We ran r²SCAN+rVV10 on glassy Hf0.5Lu0.28La0.22O1.75 (remark: a learned potential made the glass) and found that its electronic dielectric constant is 4.18 and its zero-frequency dielectric constant is 19.7.
We ran r²SCAN+rVV10 on glassy Nb0.62Ti0.23Zr0.15O2.31 (remark: a learned potential made the glass) and found that its electronic dielectric constant is 4.72 and its zero-frequency dielectric constant is 26.3.